Simulation summary

LiSrAl3N4 [P-1] / HSE06 / theoretical minimum vertical gap between the valence and conduction bands: 4.40 eV
triclinic C20H18O8 [P-1] / HSE06 / theoretical minimum vertical gap between the valence and conduction bands: 1.36 eV / theoretical band-gap energy (incl. SOC): 1.30 eV
monoclinic AgCu(NH3)4(SCN)3 [C2/m] / HSE06 / theoretical minimum vertical gap between the valence and conduction bands: 3.62 eV
Nb2VS4 [P-31m] / HSE06 / theoretical minimum vertical gap between the valence and conduction bands: 0.35 eV
delafossite YCuO2 [R-3m] / HSE06 / theoretical minimum vertical gap between the valence and conduction bands: 4.02 eV / theoretical band-gap energy (incl. SOC): 3.90 eV; vs expt.: YCuO2 (phase not stated): optical gap = 3.5 eV
RbLuCdSe3 [Cmcm] / HSE06 / theoretical minimum vertical gap between the valence and conduction bands: 3.01 eV / theoretical band-gap energy (incl. SOC): 2.88 eV / theoretical minimum direct band gap with spin-orbit coupling: 2.88 eV
orthorhombic InCl2F [Immm] / HSE06 / theoretical minimum vertical gap between the valence and conduction bands: 5.04 eV / theoretical band-gap energy (incl. SOC): 4.76 eV
scheelite strontium tungsten oxide [I41/a] / PBE0 / theoretical minimum vertical gap between the valence and conduction bands: 6.95 eV
CsPbDyI6 [P312] / HSE06 (remark: 4f levels left out) / theoretical minimum vertical gap between the valence and conduction bands: 4.00 eV
Fr2NaAcBr6 [Fm-3m] / HSE06 / theoretical minimum vertical gap between the valence and conduction bands: 5.28 eV / theoretical band-gap energy (incl. SOC): 5.18 eV / theoretical minimum direct band gap with spin-orbit coupling: 5.18 eV
IrSbS [Pca21] / GW (G₀W₀@r2SCAN) / theoretical minimum vertical gap between the valence and conduction bands: 2.18 eV / Z(VBM): 0.78 / Z_CBM: 0.79 / theoretical band-gap energy (incl. SOC): 1.61 eV / theoretical minimum direct band gap with spin-orbit coupling: 2.09 eV
double perovskite strontium gadolinium tantalate / r²SCAN / theoretical minimum vertical gap between the valence and conduction bands: 4.11 eV / theoretical band-gap energy (incl. SOC): 4.04 eV
Tl3IF2 [P21/m] / HSE06 / theoretical minimum vertical gap between the valence and conduction bands: 3.41 eV / theoretical band-gap energy (incl. SOC): 2.79 eV / theoretical minimum direct band gap with spin-orbit coupling: 2.91 eV
CsGaO2 [Fd-3m] / HSE06 / theoretical minimum vertical gap between the valence and conduction bands: 4.83 eV
tetragonal ordered Mg0.25Hg0.25Zn0.5S [I-42m] / GW (G₀W₀@r2SCAN) / theoretical minimum vertical gap between the valence and conduction bands: 3.06 eV / Z(VBM): 0.77 / Z_CBM: 0.80 / theoretical band-gap energy (incl. SOC): 3.04 eV / theoretical minimum direct band gap with spin-orbit coupling: 3.04 eV
tetragonal Cs2AuHI6 [I4/mmm] / HSE06 / theoretical minimum vertical gap between the valence and conduction bands: 1.53 eV / theoretical band-gap energy (incl. SOC): 1.35 eV / theoretical minimum direct band gap with spin-orbit coupling: 1.42 eV